DFT results

PBEsol+DMFT gives PbRu₂O₆ (P3̄1m, no. 162) an electronic heat capacity coefficient γ of 16.524 mJ/(mol K²).
PBEsol+DMFT predicts that CoNiCu (Imm2, no. 44) has an electronic heat capacity coefficient γ of 78.84 mJ/(mol K²).
DFT (r2SCAN) predicts that LaMgAu2Zn (I-4m2) has an energy above hull of 5 meV/atom, a cohesive energy of 3.47 eV/atom, a states at Fermi level of 0.58 per eV per atom, an unenhanced Sommerfeld coefficient of 6.85 mJ/(mol K²), a density of 9.50 g/cm³ and a formation energy with spin-orbit coupling of -0.698 eV/atom.
DFT (r2SCAN) predicts that MnCuAl₂ (P4/mmm, no. 123) has an energy above hull of 0.0 meV/atom, a cohesive energy of 3.86 eV/atom, a states at Fermi level of 0.34 per eV per atom, an unenhanced Sommerfeld coefficient of 3.24 mJ/(mol K²) and a density of 5.39 g/cm³.
r2SCAN+U predicts that Ni₂MnFe₃(PO₄)₆ (R3, no. 146) has an energy above hull of 45 meV/atom, a states at Fermi level of 0.24 per eV per atom, an unenhanced Sommerfeld coefficient of 20.2 mJ/(mol K²) and a density of 3.57 g/cm³.
DFT (r2SCAN) gives Fe2NiGaN (P4/mmm) an energy above hull of 152 meV/atom, a cohesive energy of 4.48 eV/atom, a states at Fermi level of 0.19 per eV per atom, an unenhanced Sommerfeld coefficient of 2.20 mJ/(mol K²) and a density of 7.75 g/cm³.
r2SCAN, quasi-harmonic to first order, at constant pressure, with the electrons' part, if any gives Cr₄GeS₈ (F4̄3m, no. 216) a heat capacity at constant pressure at 300 K by r2SCAN of 287 J/(mol K).
DFT (r2SCAN) predicts that Ca₄Rh₄Si₃ (C2/c, no. 15) has an energy above hull of 0.0 meV/atom, a cohesive energy of 4.86 eV/atom, a states at Fermi level of 0.49 per eV per atom, an unenhanced Sommerfeld coefficient of 12.6 mJ/(mol K²) and a density of 5.17 g/cm³.
DFT (r2SCAN) predicts that Rh2O3(II)-type gallium sesquioxide (Ga2O3) has a vibrational entropy (50 K) of 2.5 J/(mol K), a vibrational entropy (100 K) of 15.5 J/(mol K), a vibrational entropy (200 K) of 50.0 J/(mol K), a vibrational entropy (298 K) of 82.5 J/(mol K), a vibrational entropy (600 K) of 156.0 J/(mol K) and a vibrational entropy (1000 K) of 216.5 J/(mol K). Experimentally, Ga2O3 (C2/m) has a standard entropy of 84.78 J/(mol K) (298 K).
DFT (PBEsol) predicts that HgInAsSe (R3m) has a lowest optical phonon at the zone centre (negative if imaginary) of 27.70 cm⁻¹, a mean linear thermal expansion coefficient at 300 K of 5.504 10⁻⁶/K, a mean Grüneisen parameter at 300 K of 0.626, a heat capacity at constant pressure at 300 K of 96.40 J/(mol K) and an entropy at 298.15 K of 176.84 J/(mol K).
PBEsol+DMFT gives CoCu8 (Immm) an electronic heat capacity coefficient γ of 35.253 mJ/(mol K²).
DFT (r2SCAN) gives zirconium(IV) oxide (ZrO2) (Pca2₁, no. 29) an isochoric heat capacity (50 K) of 5.1 J/(mol K), an isochoric heat capacity (100 K) of 19.5 J/(mol K), an isochoric heat capacity (200 K) of 43.5 J/(mol K), an isochoric heat capacity (298 K) of 56.4 J/(mol K), an isochoric heat capacity (600 K) of 69.3 J/(mol K) and an isochoric heat capacity (1000 K) of 72.6 J/(mol K). In experiments on ZrO2 (phase not stated), the heat capacity is 56.05 J/(mol K) (298 K).
DFT (r2SCAN) gives La3PdGa3 (C2/m) an energy above hull of 41 meV/atom, a cohesive energy of 4.24 eV/atom, a states at Fermi level of 0.69 per eV per atom, an unenhanced Sommerfeld coefficient of 11.48 mJ/(mol K²) and a density of 6.72 g/cm³.
PBEsol+DMFT gives a film, in (100) orientation, of Y₂Ni₂Sn (around 7 Å in thickness, indices relative to the ordered structure's axes, outermost Ni exchanged for Ir) an electronic heat capacity coefficient γ of 8.680 mJ/(mol K²).
DFT (r2SCAN) predicts that ZrTi₂Ni₉ (R3m, no. 160) has an energy above hull of 19 meV/atom, a cohesive energy of 5.18 eV/atom, a states at Fermi level of 0.29 per eV per atom, an unenhanced Sommerfeld coefficient of 8.3 mJ/(mol K²) and a density of 8.34 g/cm³.
DFT (r2SCAN) predicts that Sc₂NiCu₆ (C2/m, no. 12) has an energy above hull of 101 meV/atom, a cohesive energy of 4.16 eV/atom, a states at Fermi level of 0.38 per eV per atom, an unenhanced Sommerfeld coefficient of 8.01 mJ/(mol K²) and a density of 7.31 g/cm³.
DFT (r2SCAN) predicts that Ca₅Ga₂Sn₅ (C2/m, no. 12) has an energy above hull of 90 meV/atom, a cohesive energy of 3.28 eV/atom, a states at Fermi level of 0.43 per eV per atom, an unenhanced Sommerfeld coefficient of 12.0 mJ/(mol K²), a density of 4.74 g/cm³ and a formation energy with spin-orbit coupling of -0.583 eV/atom.
r2SCAN+rVV10 predicts that non-crystalline Ge₂₀Si₁₆Sb₇Se₅₇ (remark: a learned potential made the glass) has a vibrational entropy at 300 K of 4.55 k_B per atom and a zero-point energy of 32.1 meV/atom.
DFT (r2SCAN) gives erbium disilicide (ErSi2) (P6/mmm, no. 191) an energy above hull of 110 meV/atom, a states at Fermi level of 0.60 per eV per atom, an unenhanced Sommerfeld coefficient of 4.26 mJ/(mol K²) and a density of 6.69 g/cm³. Experimentally, ErSi2 (P6/mmm) has a density of 7.257 g/cm³ (X-ray).
r2SCAN+rVV10 gives BaNbS₄ (C2/c, no. 15) an energy above hull of 129 meV/atom, a cohesive energy of 4.94 eV/atom, a states at Fermi level of 0.24 per eV per atom, an unenhanced Sommerfeld coefficient of 3.36 mJ/(mol K²) and a density of 3.94 g/cm³.
DFT (r2SCAN) predicts that MgInGaF₆ (P312, no. 149) has an isochoric heat capacity (50 K) of 50.4 J/(mol K), an isochoric heat capacity (100 K) of 96.3 J/(mol K), an isochoric heat capacity (200 K) of 160.2 J/(mol K), an isochoric heat capacity (298 K) of 189.0 J/(mol K), an isochoric heat capacity (600 K) of 214.2 J/(mol K) and an isochoric heat capacity (1000 K) of 220.5 J/(mol K).
PBEsol+DMFT predicts that Pd₃Co₂ (Cmmm, no. 65) has an electronic heat capacity coefficient γ of 173.40 mJ/(mol K²).
DFT (r2SCAN) predicts that Cu₇Zn₂Al₂ (Imm2, no. 44) has an energy above hull of 78 meV/atom, a cohesive energy of 3.50 eV/atom, a states at Fermi level of 0.26 per eV per atom, an unenhanced Sommerfeld coefficient of 6.7 mJ/(mol K²) and a density of 7.45 g/cm³.
r2SCAN, harmonic, at constant volume predicts that magnesium monoxide (MgO) (P6₃/mmc, no. 194) has a harmonic heat capacity at 298 K by r2SCAN of 36.6 J/(mol K). As measured, MgO (Fm-3m) has a heat capacity of 37.15 J/(mol K) (single crystal, 298 K, macrocrystal).